Compound; Space group; Case; Method; Longest distance from Th to its first shell of neighbours [Å]; Mean transverse strain [%]
TiZrThO6; Cm, #8; +1.6% [100] uniaxial strain; HSE06; 2.372; -0.555